DFT results

When CaLuScO$_4$ in Pnma is calculated with PBEsol, at the ground state's structure, the estimated energy of the trivalent cerium 5d state below the bottom of the conduction band is 0.58 eV. We ran r2SCAN+U, at the ground state's structure on larnite (calcium orthosilicate) (site: Ca1) and found that its estimated energy of the trivalent cerium 5d state below the bottom of the conduction band is 1.21 eV. When LaNaCs2H6 in Fm-3m, no. 225 is calculated with PBEsol, at the ground state's structure, the estimated energy of the trivalent cerium 5d state below the bottom of the conduction band is 0.51 eV. We ran PBEsol, at the ground state's structure on Sr$_3$B$_2$S$_6$ in C2/c and found that its estimated energy of the trivalent cerium 5d state below the bottom of the conduction band is 0.95 eV.